Computed values

- Sc7NBr12 (space group R-3, no. 148): r2SCAN+rVV10 E_form -1.83 eV atom⁻¹
- TiNbSe4 (space group P-3m1, no. 164): rVV10 E_form -0.93 eV atom⁻¹
- YSc2Ag (space group Pnma, no. 62): r²SCAN E_form -0.10 eV atom⁻¹
- nickel(II) orthosilicate spinel: MS2 E_form -1.83 eV atom⁻¹ [lab value: formation enthalpy -328 kcal/mol (spinel, 298 K)]
- MgTi2B6 (space group P6/mmm, no. 191): r2SCAN+SOC E_form -0.76 eV atom⁻¹
- Sr3Ni3Ga8 (space group Immm, no. 71): r²SCAN E_form -0.41 eV atom⁻¹
- Mg2Bi3As (space group C2, no. 5): rVV10 E_form -0.10 eV atom⁻¹
- PuSi3 (space group Pm-3m, no. 221): PBEsol (remark: not the ground state) E_form -0.54 eV atom⁻¹
- Ni5Cu5Zn2 (space group C2/m, no. 12): r²SCAN E_form -0.03 eV atom⁻¹
- Na4BaAs2 (space group R-3m, no. 166): HSE06 E_form -0.69 eV atom⁻¹
- orthorhombic NiGe (space group Pnma): r²SCAN E_form -0.28 eV atom⁻¹
- B1 lanthanum monotelluride: PBE0 E_form -1.82 eV atom⁻¹ [lab value: formation enthalpy -279.2 kJ/mol (298 K, Knudsen effusion mass spectrometry)]
- Mg4RuAg3 (space group P4/mmm, no. 123): LDA (remark: doubtful: it includes the strain energy of another functional's geometry) E_form -0.14 eV atom⁻¹
- Cu4Ti3O8 (space group P2/c): r²SCAN E_form -2.17 eV atom⁻¹
- BaGa2Te4 (space group Cccm, no. 66): r2SCAN+rVV10 E_form -0.93 eV atom⁻¹
- V2Sn3Te10 (space group C2/m, no. 12): HSE06+D3(BJ) (remark: doubtful: it includes the strain energy of another functional's geometry) E_form -0.27 eV atom⁻¹
- HfTaTiSi6 (space group P2, no. 3): r²SCAN E_form -0.48 eV atom⁻¹
- Hf3CBi (space group Cmcm): r2SCAN+rVV10 E_form -0.61 eV atom⁻¹
- AuSe2 (space group P21/c, no. 14): HSE06 E_form 0.03 eV atom⁻¹
- CuCd2GaTe4 (space group I-42m): HSE06 E_form -0.49 eV atom⁻¹
- PbCd3(CO3)4 (space group R32, no. 155): r²SCAN E_form -1.48 eV atom⁻¹
- wurtz-stannite CCdTS: r²SCAN E_form -0.53 eV atom⁻¹
- RbKC2O2 (space group Cmcm, no. 63): PBEsol E_form -0.86 eV atom⁻¹
- Ba2CuZnMn2F14 (space group C2/c, no. 15): r2SCAN+U E_form -3.07 eV atom⁻¹